r²SCAN predicts that AgIn₂AsS₂ (I4̄m2) has a volume of the unit cell (Z = 2) of 310.7 Å³.
r²SCAN+rVV10 gives CaMgSi (Pnma) a volume of the unit cell (Z = 4) of 271.6 Å³.